Computed values

Task: estimate the r²SCAN+rVV10 result for the (001) surface of AgMgGaTe3 (C222).
Answer: surface semi-local DFT ionization potential (IP) 5.41 eV and surface EA (semi-local DFT) 4.57 eV

Task: estimate the r²SCAN+rVV10 result for orthorhombic Pd5Hg3Cd5S3 (#47).
Answer: volume per atom 18.7 Å³/atom

Task: estimate the DFT (r2SCAN) result for cubic CsK3AuCl3 (#221) (+3% biaxial strain in (111), no Poisson relaxation).
Answer: E(ε) − E(0) 6.480 meV atom⁻¹ and average of the two in-plane principal stresses (tension taken as positive) 0.890 GPa

Task: estimate the r²SCAN+rVV10 with HSE06 band edges result for the VRh3 (110) [Pm-3m]/ZrO2 (100) [P4_2/nmc] interface, lattice match 2 (remark: this method failed a lab check: a barrier's change between two metals on one substrate).
Answer: n-SBH 1.80 eV and p-SBH 3.90 eV

Task: estimate the r²SCAN + spin-orbit coupling result for hexagonal ErCuPb (#186) (remark: The undoped crystal's own electrons and holes change the coefficient by 10 μV/K or more up to 10²⁰ per cm³ at 300 K, up to 10²¹ at 600 K and up to 10²¹ at 900 K, and the second set's often at heavier doping and lower temperature too. Those values, of which some even have their sign reversed, hang on the overlap, and on giving electrons and holes the same relaxation time. r2SCAN can close a real gap. In the DFT code and without spin-orbit coupling, HSE06 gives these bands no gap).
Answer: intrinsic a-axis conductivity normalised by the relaxation time τ at 300 K 100 ×10¹⁸ per Ω m s, intrinsic a-axis conductivity normalised by the relaxation time τ at 600 K 100 ×10¹⁸ per Ω m s, intrinsic a-axis conductivity normalised by the relaxation time τ at 900 K 100 ×10¹⁸ per Ω m s, intrinsic c-axis conductivity per unit relaxation time (σ_c/τ) at T = 300 K 36 ×10¹⁸ per Ω m s, intrinsic c-axis conductivity per unit relaxation time (σ_c/τ) at T = 600 K 37 ×10¹⁸ per Ω m s and intrinsic c-axis conductivity per unit relaxation time (σ_c/τ) at T = 900 K 39 ×10¹⁸ per Ω m s

Q: What does DFT (r2SCAN) give for monoclinic Ba3Pt2O7 (#9)?
A: The computed VBM-to-CBM gap of the insulating spin channel is 1.17 eV.

Task: estimate the r²SCAN+rVV10 result for a bilayer with SiH on top of MoS2.
Answer: E_b 9.93 meV/Å², interlayer spacing 2.677 Å and interface dipole -0.033 eV

Q: What does r²SCAN+U give for Rb2MnV2O6Cl2 (Iba2)?
A: The energy above the convex hull is 16 meV atom⁻¹ and the calculated density is 3.27 g/cm3.

Q: What does DFT (r2SCAN) give for Ba2AgAu3Ga4 (P-4m2)?
A: The average Ba Bader charge is 1.30 e, the average Ag Bader charge is -0.41 e, the average Au Bader charge is -1.07 e and the average Ga Bader charge is 0.25 e.

Q: What does r²SCAN, from the optical spectrum give for Ni4SiB (P21/m)?
A: The intraband plasma energy ħω_p is 3.40 eV.

Q: What does DFT (r2SCAN) give for CoIrSb6 (C2/m)?
A: The bulk modulus B is 99 GPa.

Q: What does r²SCAN+rVV10 give for Pb (111)/TaN (110) (rock salt type)?
A: The interfacial separation is 2.50 Å.